[PET-MAD-S 1.6 (machine-learned potential)] AgInTe2 (R3m): volume of the unit cell (hexagonal axes) = 409.5 Å³, number of formula units Z = 3, volume per atom = 34.12 Å³
[DFT-PBE] cubic Cr2 Mn1 O4 (Fd-3m): volume of the unit cell = 605.4 Å³, number of formula units Z = 8
[DFT-PBEsol] monoclinic Ca3 Mn1 O4 (C2/m): volume of the unit cell (Z = 2) = 204.0 Å³
[hybrid DFT (HSE06)] tetragonal O2 Sb1 Sc2 (I4/mmm): volume of the unit cell = 164.9 Å³, number of atoms in the cell = 10, volume per atom = 16.49 Å³
[DFT (r2SCAN)] CuRuO3 (R3c): volume of the unit cell (hexagonal axes) = 306.6 Å³, number of atoms in the cell = 30
[r2SCAN+rVV10] Os2OBr8 (C2/m): volume of the unit cell (22 atoms) = 625.7 Å³
[rVV10] Pb2H4O2SSe (Pc): volume of the unit cell (Z = 2) = 350.5 Å³, volume per atom = 17.53 Å³
[DFT (LDA)] Mg2RuGa3 (R-3m): volume of the unit cell (hexagonal axes) = 284.3 Å³, number of atoms in the cell = 18
[hybrid DFT (HSE06)] triclinic Ge8 O47 Te1 Ti16 (P1): volume of the unit cell (72 atoms) = 1434 Å³, volume per atom = 19.91 Å³
[DFT (r2SCAN)] hexagonal Al1 N3 Ti4 (P63/mmc): volume of the unit cell (Z = 2) = 180.0 Å³
[DFT (r2SCAN)] orthorhombic Ge3 Mo1 Si3 W2 (Amm2): volume of the unit cell = 511.8 Å³, number of formula units Z = 4, volume per atom = 14.22 Å³
[DFT (r2SCAN)] tetragonal Al1 Ga1 P2 (P-4m2): volume of the unit cell = 82.33 Å³, number of formula units Z = 1
[rev-vdW-DF2] cubic Cu3 Li1 S4 Ti1 (P-43m): volume of the unit cell = 165.4 Å³, number of formula units Z = 1
[DFT (r2SCAN)] orthorhombic Co1 Mn1 Zn2 (Immm): volume of the unit cell = 102.6 Å³, number of formula units Z = 2
[DFT (r2SCAN)] MnNi4Zn (C2/m): volume of the unit cell = 136.3 Å³, number of atoms in the cell = 12
[DFT (r2SCAN)] orthorhombic Au2 Si1 Ti1 (Pnma): volume of the unit cell = 267.0 Å³, number of formula units Z = 4
[DFT-PBEsol] orthorhombic Ga2 Mn1 Ti1 (Pmmm): volume of the unit cell (Z = 1) = 56.51 Å³
[DFT (r2SCAN)] cubic B6 W1 (Pm-3m): volume of the unit cell = 68.04 Å³, number of formula units Z = 1
[DFT-PBEsol] monoclinic Al4 As3 In2 P1 Sb2 (C2): volume of the unit cell = 623.1 Å³, number of formula units Z = 2
[DFT (r2SCAN)] orthorhombic Ag1 Ca1 (Cmcm): volume of the unit cell = 214.3 Å³, number of atoms in the cell = 8, volume per atom = 26.79 Å³
[DFT-PBEsol] rutile-type NiF2: volume of the unit cell = 65.15 Å³, number of formula units Z = 2
[DFT-PBEsol] LiInHf2O6 (Pmm2): volume of the unit cell (10 atoms) = 139.7 Å³, volume per atom = 13.97 Å³
[HSEsol] orthorhombic Cd1 Hg1 O1 Se1 (Pca21): volume of the unit cell = 332.3 Å³, number of atoms in the cell = 16
[hybrid DFT (HSE06)] monoclinic La23 Na1 O48 P1 V7 (Pm): volume of the unit cell (80 atoms) = 1273 Å³, volume per atom = 15.91 Å³
[OFR2] tetragonal Al6 Nb1 Ti1 (P4/mmm): volume of the unit cell (8 atoms) = 123.5 Å³
[SevenNet-l3i5 (machine-learned potential)] cubic perovskite CaSnO3 (Pm-3m): volume of the unit cell (5 atoms) = 67.19 Å³
[SevenNet-l3i5 (machine-learned potential)] Ga6AlP2As5 (Cm): volume of the unit cell = 638.1 Å³, number of atoms in the cell = 28
[r2SCAN+U] K2MnO3 (Cmcm): volume of the unit cell (Z = 4) = 363.6 Å³
[r2SCAN+SOC] monoclinic Br3 Fr2 I2 Na3 (C2/m): volume of the unit cell (20 atoms) = 791.1 Å³
[rev-vdW-DF2] monoclinic Mo1 Se4 V1 (Pm): volume of the unit cell (Z = 1) = 119.1 Å³
[DFT (r2SCAN)] trigonal La1 O9 Pa3 (P3m1): volume of the unit cell = 181.1 Å³, number of atoms in the cell = 13
[DFT-PBE] rhombohedral Ag6 V6 Zn1 (R-3m): volume of the unit cell (hexagonal axes, Z = 3) = 657.2 Å³, volume per atom = 16.85 Å³